Holes in Ag2PbO2 (#15) was studied in HSE06+SOC, where its 600 K Seebeck coefficient when doped to 1e+18 carriers per cubic centimeter equals 710 μV/K, its 600 K Seebeck coefficient when doped to 1e+19 carriers per cubic centimeter equals 511 μV/K, its 600 K Seebeck coefficient when doped to 1e+20 carriers per cubic centimeter equals 314 μV/K and its 600 K Seebeck coefficient when doped to 1e+21 carriers per cubic centimeter equals 129 μV/K.

Within r2SCAN, Cr2Mn (#63) is found to have a net magnetic moment μ of 0.00 Bohr magnetons per atom.